Calculated properties

compound & space group & system & functional & remark & result \\
\hline
Sr$_{2}$Bi$_{2}$O$_{2}$S$_{3}$ & C2/m & (010)-oriented surface, film thickness 7.9 Å & r2SCAN meta-GGA & - & surface ionisation energy 4.8 eV \\
Ba$_{4}$AsCl$_{5}$ & Immm & - & r2SCAN+rVV10 shifted to the HSE06 gap & - & computed absorption threshold measured from the band-gap energy 0.00 eV; direct optical absorption onset E$_{onset}$ at 10 μm⁻¹ 3.10 eV; direct absorption coefficient at 589 nm 0.00 per μm; photovoltaic efficiency limit of a 0.5 μm film from direct optical transitions 17.2 % \\
Ca3Ta2O8 & Cmce & at 600 K & r2SCAN meta-GGA & - & intragrain lattice thermal conductivity along a for a grain size of 100 nm 2.3 W m⁻¹ K⁻¹; lattice thermal conductivity κ$_{L}$ of an individual 100 nm crystallite along the b axis 1.6 W m⁻¹ K⁻¹; κ$_{L}$ ∥ c (within one 100 nm grain) 2.0 W m⁻¹ K⁻¹ \\
Ag2TeSe2 & C2/m & - & r2SCAN+rVV10 & - & unscreened Drude plasma energy 3.19 eV; minimum Drude plasma frequency over polarization directions 1.92 eV; lowest bulk plasmon energy 13.93 eV; absorptance averaged over the solar spectrum in the opaque limit 57 %; hyperbolic bandwidth 0.00 eV \\
LaCo2Ga2 & I4/mmm & - & r2SCAN meta-GGA & The state that began with all its spins parallel has lost its moments, and lies 77 meV per spin above this order in r2SCAN, which is far less than parallel spins do in the model. So its spins don't follow the model, and none of these values can be relied on & mean atomic spin moment of cobalt including its induced spin density 0.85 μ_B \\
Hf$_{4}$NiAuP$_{2}$ & Pm & - & r2SCAN meta-GGA & - & E$_{f}$ -0.9 eV per atom \\
Rh$_{5}$Ir$_{4}$Cu & P4/mmm & - & r2SCAN meta-GGA & - & rhodium 4d occupation number per atom 8.2; Rh 4d-band center vs. E$_{F}$ (occupied states) -3.25 eV; iridium 5d occupation number per atom 7.8; Ir 5d-band center vs. E$_{F}$ (occupied states) -3.77 eV; copper 3d occupation number per atom 9.7; Cu 3d-band center vs. E$_{F}$ (occupied states) -2.70 eV \\
ScFe$_{2}$RuC & P4/mmm & - & r2SCAN meta-GGA & - & logarithmic volume derivative of the magnetic moment 1.45; inverse volume compressibility 173 GPa \\
Ag3Sb2F18 & P21/c & - & r2SCAN+rVV10 & - & interlayer distance in the bulk crystal 7.48 angstrom; closest atomic contact between neighboring layers 2.70 angstrom \\
Y$_{8}$GeP$_{3}$Se$_{4}$ & R-3m & - & r2SCAN meta-GGA & - & intraband plasma frequency 4.23 eV; rms Fermi velocity ⟨v_F²⟩^(1/2) 7.40 ×10⁵ m/s; ρ$_{0}$ × λ 21.1 ×10⁻¹⁶ Ω m²; lowest Drude plasma frequency 3.77 eV; highest plasma frequency ω$_{p}$ in any direction 4.44 eV; ρ × λ (best axis) 19.6 ×10⁻¹⁶ Ω m² \\
Mg$_{4}$Al$_{5}$ & P6$_{3}$/mmc & - & r2SCAN meta-GGA & - & aluminum 3p occupation number per atom 2.7; Al 3p-band center vs. E$_{F}$ (occupied states) -3.49 eV \\
Rb$_{3}$CmF$_{8}$ & I4/mmm & - & r2SCAN meta-GGA & - & opposite-spin valence band edge below the VBM 0.36 eV; E$_{CBM}$(opposite spin) − E$_{CBM}$ 2.51 eV \\
TlPH$_{2}$Se$_{2}$ & C2/m & - & r2SCAN+rVV10 & - & thallium 6s occupation number per atom 1.9; occupied Tl 6s band centre relative to the VBM -4.20 eV; thallium 6p occupation number per atom 0.9; phosphorus 3p occupation number per atom 3.0; hydrogen 1s occupation number per atom 0.9; occupied H 1s band centre relative to the VBM -5.99 eV \\
CuNi2Br6 & P-1 & - & r2SCAN+U+rVV10 & - & effective mass m$_{n}$* for electrons 25° away from [110] 2.9 m_0; electron m* at 19° relative to the c axis 21 m_0; m$_{n}$* at 26° to the bc-plane normal 35 m_0 \\
Cs$_{2}$CoS$_{2}$ & Ibam & - & r2SCAN+rVV10 & - & average volume per atom 31 A^3/atom \\
CsMgNpF$_{6}$ & Imma & - & r2SCAN+U & - & size of the Mg NMR quadrupolar coupling C$_{Q}$ 7.61 MHz; highest Mg NQR frequency 2.26 MHz \\